First-principles data

At the DFT (r2SCAN) level, La2Ga5Al3 (Ibam) shows a lanthanum 5d occupation number per atom of 2.1, a La 5d-band center vs. E_F (occupied states) of -2.88 eV, a lanthanum 4f occupation number per atom of 0.2, a La 4f-band center vs. E_F (occupied states) of -1.49 eV, a gallium 4s occupation number per atom of 1.0 and a Ga 4s-band center vs. E_F (occupied states) of -6.98 eV.